Task: estimate the PET-MAD-S 1.6 (machine-learned potential) result for S3 Se2 Sn6 Te1 in P4/mmm.
Answer: unit cell volume (Z = 1) 325.0 Å³ and volume per atom 27.09 Å³

Task: estimate the AM05 result for O8 P2 Rb1 Ta1 in C2/m.
Answer: unit cell volume 389.0 Å³ and number of formula units Z 2

Q: What does DFT (r2SCAN) give for In4NP3 in Pmm2?
A: The cell volume (Z = 1) is 182.6 Å³.

Q: What does DFT (r2SCAN) give for CePt4Al4 in I4/m?
A: The cell volume V (Z = 2) is 345.4 Å³.

Task: estimate the DFT-PBEsol result for Ge1 N8 Si4 Sn1 in Pm.
Answer: unit cell volume 162.7 Å³, number of formula units Z 1 and volume per atom 11.62 Å³

Q: What does PBE+D3 give for Mg3 Se4 Zn1 in Pm$\bar{3}$m?
A: The cell volume V is 163.8 Å³ and the number of atoms in the cell is 8.

Q: What does DFT (r2SCAN) give for Al2 As5 Ga5 Sb2 in R3m?
A: The volume of the unit cell (hexagonal axes, 42 atoms) is 1032 Å³.

Q: What does PBE+D3(BJ) give for InGaSeTe in P-6m2?
A: The unit cell volume is 236.2 Å³, the number of formula units Z is 2 and the volume per atom is 29.53 Å³.

Task: estimate the DFT-PBEsol result for Se5 Sn3 Te1 Zn3 in P3m1.
Answer: cell volume (Z = 1) 351.6 Å³

Task: estimate the r²SCAN+rVV10 result for In5 P3 S3 in Pmm2.
Answer: volume of the conventional unit cell 288.5 Å³ and number of formula units Z 1

Task: estimate the DFT (r2SCAN) result for Re3 Sc2 Ti1 in R$\bar{3}$m.
Answer: unit-cell volume (hexagonal axes) 313.9 Å³, number of atoms in the cell 18 and volume per atom 17.44 Å³

Task: estimate the DFT (r2SCAN) result for Al1 Li1 Mg1 Zr1 in F$\bar{4}$3m.
Answer: unit cell volume (16 atoms) 304.0 Å³

Q: What does DFT (r2SCAN) give for BaMg2Ag in R3m?
A: The cell volume (hexagonal axes, 12 atoms) is 378.6 Å³ and the volume per atom is 31.55 Å³.

Q: What does DFT (r2SCAN) give for Ga1 Ge1 La1 Zn2 in P4/nmm?
A: The volume of the conventional unit cell is 194.9 Å³ and the number of formula units Z is 2.

Q: What does DFT (r2SCAN) give for Au3 In2 in P$\bar{3}$m1?
A: The unit cell volume is 106.0 Å³ and the number of formula units Z is 1.

Task: estimate the rev-vdW-DF2 result for S4 Ta1 W1 in P$\bar{6}$m2.
Answer: cell volume 111.9 Å³ and number of atoms in the cell 6